{"compound": "scandium aluminum nitride (ScAlN₂)", "space_group": "R3m, no. 160", "method": "PET-OMAD-S (machine-learned potential)", "unit cell volume (hexagonal axes) [Å³]": 147.9, "number of formula units Z": 3}
{"compound": "Nb₃TaCN₃", "space_group": "P4mm, no. 99", "method": "LDA", "unit-cell volume [Å³]": 83.87, "number of formula units Z": 1}
{"compound": "Ni3Al7", "space_group": "Im-3m", "method": "PBEsol", "unit-cell volume [Å³]": 574.8, "number of formula units Z": 4, "volume per atom [Å³]": 14.37}
{"compound": "Ca₂AgAu intermetallic", "space_group": "Amm2, no. 38", "method": "r2SCAN", "volume of the conventional unit cell (8 atoms) [Å³]": 207.0}
{"compound": "CoNi₅Cu₂Al₈ intermetallic", "space_group": "Cmmm, no. 65", "method": "PET-OMat-S (machine-learned potential)", "unit cell volume [Å³]": 391.4, "number of formula units Z": 2}
{"compound": "cobalt iridium nickel silicide (CoIr₃Ni₂Si₃)", "space_group": "P3m1, no. 156", "method": "MACE-MPA-0 (machine-learned potential)", "conventional cell volume [Å³]": 125.5, "number of formula units Z": 1}
{"compound": "lead hafnium zirconium sulfide (Pb₄HfZr₃S₁₂)", "space_group": "Pm, no. 6", "method": "LDA", "unit-cell volume [Å³]": 443.9, "number of formula units Z": 1}
{"compound": "LiMnAs", "space_group": "P4/nmm", "method": "r2SCANh", "unit cell volume [Å³]": 108.1, "number of atoms in the cell": 6}
{"compound": "lead tin titanium oxide (Pb₂SnTiO₆)", "space_group": "P4mm, no. 99", "method": "MACE-MPA-0 (machine-learned potential)", "unit-cell volume [Å³]": 135.7, "number of atoms in the cell": 10}
{"compound": "Ba2SrWO6", "space_group": "Fm-3m", "method": "PET-OMat-S (machine-learned potential)", "unit-cell volume (40 atoms) [Å³]": 664.5}
{"compound": "Ge2TiSiN4", "space_group": "I-4", "method": "PBE", "cell volume (Z = 2) [Å³]": 217.1}
{"compound": "manganese gallium oxide (Mn₅GaO₈)", "space_group": "I4̄m2, no. 119", "method": "r2SCAN", "cell volume (28 atoms) [Å³]": 307.7, "volume per atom [Å³]": 10.99}
{"compound": "molybdenum arsenide (MoAs₂)", "space_group": "C2/m, no. 12", "method": "MACE-MPA-0 (machine-learned potential)", "unit cell volume [Å³]": 205.6, "number of formula units Z": 4}
{"compound": "Pd₅AgHg₂ intermetallic", "space_group": "I4/mmm, no. 139", "method": "r2SCAN", "unit cell volume [Å³]": 262.6, "number of formula units Z": 2}
{"compound": "barium aluminum silicide (BaAl₂Si₂)", "space_group": "P3̄m1, no. 164", "method": "r2SCAN", "conventional cell volume [Å³]": 121.3, "number of atoms in the cell": 5}
{"compound": "CsOs2O6", "space_group": "Fd-3m", "method": "r2SCAN", "volume of the unit cell (72 atoms) [Å³]": 1058}